DFT results

Formula, Symmetry, Theory, Result
KTl2SnBr6, P21/c, r2SCAN+rVV10, volume of the conventional unit cell 677.4 Å³; number of atoms in the cell 20; volume per atom 33.87 Å³
LiNbO3-type ZnTiO3, R3c, r2SCANh, "volume of the conventional unit cell (hexagonal axes, Z = 6) 305.1 Å³"
V₂Be₃B, "Cmcm, no. 63", r2SCAN, volume of the conventional unit cell (Z = 4) 213.8 Å³
V₃BN, "Cmcm, no. 63", r2SCAN, volume of the conventional unit cell 196.0 Å³; number of formula units Z 4; volume per atom 9.800 Å³
Ba₂Sn, "Pnma, no. 62", PBE, volume of the conventional unit cell 540.6 Å³; number of formula units Z 4
Yb₂Pd₆Si, "R-3m, no. 166", LDA, volume of the conventional unit cell (hexagonal axes) 443.9 Å³; number of formula units Z 3; volume per atom 16.44 Å³
RbMnAs, "P4/nmm, no. 129", r2SCAN+rVV10, volume of the conventional unit cell (Z = 2) 156.3 Å³; volume per atom 26.05 Å³
Sc₈Zr₂₈AuC₃₂SCl₆, "P3m1, no. 156", r2SCAN, volume of the conventional unit cell 1092 Å³; number of atoms in the cell 76
RbK2Fe2O4, Fdd2, PBE+U, volume of the conventional unit cell 1250 Å³; number of atoms in the cell 72
BiP₅, "P2₁/m, no. 11", r2SCAN, volume of the conventional unit cell (12 atoms) 266.0 Å³
CaZrV2O8, I-4m2, PBE+U, volume of the conventional unit cell (Z = 2) 313.4 Å³
Ti2W2N3, I4/mmm, r2SCAN+SOC, volume of the conventional unit cell 149.3 Å³; number of atoms in the cell 14
Sc₈SnBi₃, "I4mm, no. 107", PBEsol, volume of the conventional unit cell (Z = 2) 565.3 Å³
NaCuC2, P4/mmm, SG4, volume of the conventional unit cell 68.35 Å³; number of atoms in the cell 4
MnFe2Al3, Cmmm, PBEsol, volume of the conventional unit cell (Z = 2) 148.7 Å³
SrCd₂Ge₂, "I4/mmm, no. 139", PBEsol, volume of the conventional unit cell 233.1 Å³; number of formula units Z 2